Calculated properties

According to r²SCAN, Zr2VAgN (P4/mmm) has an interband ε2 averaged over 800–2500 nm of 25.
At the r2SCAN+U level, Sr2ScMoO6 (C2/m) shows a largest local spin moment inside an integration sphere of 0.51 Bohr magnetons.